Simulation summary

[r²SCAN+U] MnGa4O8 (C2/m): energy above hull (E_hull) = 4 meV atom⁻¹, density = 5.43 g/cm^3
[DFT (r2SCAN)] rhombohedral Li2Ta4O11 (No. 167): √⟨u²⟩ per Cartesian component for Li at 0 K = 0.104 Å, √⟨u²⟩ per Cartesian component for Ta at 0 K = 0.028 Å, √⟨u²⟩ per Cartesian component for O at 0 K = 0.055 Å